Computed values

formula & symmetry & case & experimental value & functional & remark & result \\
\hline
RuO₃ & Immm & - & - & r2SCAN+rVV10 & - & largest atomic moment 1.04 μB; magnetisation 0.09 T; size of the spin polarisation at Fermi level 43 % \\
Zr₂SnS₅Te & P1 & - & - & PET-MAD-S 1.6+D3(BJ) (machine-learned potential) & - & volume 24.5 Å³/atom \\
ZnSnAs₂(100)/BaSnO₃(100) interface, lattice match 2 & - & - & - & r2SCAN+rVV10 with HSE06 band edges & - & valence offset (film less substrate) 2.43 eV; conduction offset (film less substrate) 0.484 eV \\
V3RuRh6 & P21/m & - & - & DFT (r2SCAN) & - & states at the Fermi level 0.73 per eV per atom \\
Y3As2S & Immm & - & - & DFT (r2SCAN) & - & highest phonon energy 31 meV \\
Ba₄RuCuZn₂ & P6̄m2 & - & - & r2SCAN+rVV10 & - & electrons per atom (filled shells, Ba 5p) 6.0; band centre from the Fermi level (filled shells, Ba 5p) -14.06 eV; electrons per atom (filled shells, Ru 4d) 8.2; band centre from the Fermi level (filled shells, Ru 4d) -1.16 eV; electrons per atom (filled shells, Cu 3d) 9.9; band centre from the Fermi level (filled shells, Cu 3d) -3.02 eV \\
CdCuGe₂P₄ & I4̄ & - & - & hybrid DFT (HSE06) & - & computed band gap 0.00 eV \\
sillenite Bi₁₂GeO₂₀ & - & r²SCAN-relaxed geometry & refractive index = 2.55 & r2SCAN with spin-orbit coupling, by independent particles and with the shift to HSE06's gap, at long wavelengths & - & refractive index 2.37; birefringence 0.000 \\
Ba₂OSe & Pmn2₁ & substitutional Co on the Ba site, Wyck. 2a, frac. coords. 0 0.07 0 & - & r2SCAN+rVV10 with HSE06 band edges & further charges may be stable & unpaired electrons (charge +2) 1; unpaired electrons (charge +1) 4; unpaired electrons (charge 0) 3; unpaired electrons (charge -1) 2 \\
CoNiRh & I4mm & - & - & r2SCAN + spin-orbit coupling & - & magnetic anisotropy constant 1.40 MJ/m³; magnetic anisotropy energy 0.16 meV per magnetic atom; magnetic anisotropy field 2.9 T; magnetic hardness parameter 1.10; bound on the energy product 287 kJ/m³; spin magnetisation 1.20 T \\
In₂GaPSb₂ & I4̄m2 & - & - & PET-OMAD-S (machine-learned potential) & without LO-TO splitting & highest zone-center phonon frequency 284 cm-1 \\
LaNi₅In & P6₃/mmc & - & - & DFT (r2SCAN) & - & net magnetic moment 0.20 μB/atom \\
PdCu3 on CdSe(000-1) & - & - & - & r2SCAN with HSE06 band edges & this method failed its lab check & electron barrier -0.14 eV; hole barrier 1.55 eV \\
Ti4VN4 & I4/m & (001) surface, 6.3 Å film & - & DFT-PBEsol & - & work function 3.07 eV \\
VFeNiGa & I4̄m2 & - & - & DFT (r2SCAN) & - & elastic constant (C11) 331 GPa; elastic constant (C12) 68.8 GPa; elastic constant (C13) 163 GPa; elastic constant (C33) 228 GPa; elastic constant (C44) 133 GPa; elastic constant (C66) 47.0 GPa \\
(011)-oriented Ti₃BO surface & Pnma & - & - & DFT (r2SCAN) & - & work function 3.86 eV \\
YPt₅Sb & P4/mmm & - & - & DFT (r2SCAN) & - & states at the Fermi level 0.15 per eV per atom \\
diamond-cubic Ge & Fd-3m & S on Ge's site next to Si on Ge's site & - & hybrid DFT (HSE06) & shallow levels aren't counted & highest stable charge 2 e; lowest stable charge 0 e \\
CaRu2AsP & I4mm & - & - & DFT (r2SCAN) & - & absorption of a small sphere in water (400 to 700 nm) 16 μm²/μm³; absorption of a small sphere in water (700 to 1350 nm) 6.8 μm²/μm³ \\
Hf₄TiW & Amm2 & - & - & PBEsol+DMFT & - & largest lasting moment of a d shell in the paramagnet 0.298 μB; largest instantaneous moment of a d shell 1.663 μB; mass enhancement of the quasiparticles 1.085 \\
ordered Hf₀.₂₅Ti₀.₇₅Zn₂ & P3m1 & - & - & DFT (r2SCAN) & - & net magnetic moment 0.43 μB/atom \\
CuAu₆Sn & P4/mmm & - & - & DFT (r2SCAN) & - & colour CIELAB (L*) 84; colour CIELAB (a*) 0.00; colour CIELAB (b*) 7; colour CIELAB (C*) 7 \\
CuBSe₂(101) with a TlCl(100) overlayer & - & - & - & r2SCAN+rVV10 & - & work of separation 0.526 J/m²; shortest distance across 2.23 Å; interface dipole -0.796 eV \\
AgRhIO6 & P-31c & - & - & DFT (r2SCAN) & - & quadrupole coupling size (I) 126 MHz; highest NQR line (I) 37.9 MHz; field gradient Vzz (O) -13.0 ×10²¹ V/m²; field gradient's asymmetry (O) 0.82; quadrupole coupling size (O) 8.03 MHz; highest NQR line (O) 2.19 MHz \\
TmMnGe & P-62m & - & - & DFT (r2SCAN) & - & formation energy -0.70 eV/atom \\
Cu₃NbSe₃S & R3m & - & - & DFT (r2SCAN) & signs depend on the cell's orientation & electrons' part of the Pockels coefficient (r33) 1.06 pm/V; electrons' part of the Pockels coefficient (r22) -0.92 pm/V; electrons' part of the Pockels coefficient (r51) -0.37 pm/V; electrons' part of the Pockels coefficient (r13) -0.36 pm/V \\
Cs₂AsTe₃ & P2₁/c & - & - & r2SCAN+rVV10 & - & hole mass (at 13° from c) 0.85 m_e; hole mass (along b) 1.7 m_e; hole mass (at 13° from the normal to the bc plane) 4.0 m_e \\
Cs₄Sb₂S₅ & Cm & - & - & r2SCAN+rVV10 & - & energy above hull 23 meV/atom; cohesive energy 3.25 eV/atom; density 3.68 g/cm³; formation energy with spin-orbit coupling -1.060 eV/atom \\
KYbBr3 & Cm & - & - & r2SCAN + spin-orbit coupling & - & r2SCAN gap with the coupling 0.06 eV \\
C3H8O6P2Zn & P21/c & - & - & r2SCAN+rVV10 & - & energy above hull 41 meV/atom; cohesive energy 4.49 eV/atom; density 2.34 g/cm³ \\
Ca₂Mg₂Al₁₅ & R3̄m & - & - & DFT (r2SCAN) & - & permittivity at 633 nm (ε1) -30; permittivity at 633 nm (ε2) 32 \\
Sr₂Bi₂O₂Se₃ & C2/m & - & - & DFT (r2SCAN) & - & strongest infrared line 507 cm-1; strongest infrared line's intensity 1466 km/mol; total infrared intensity 5207 km/mol; highest polar longitudinal frequency 572 cm-1 \\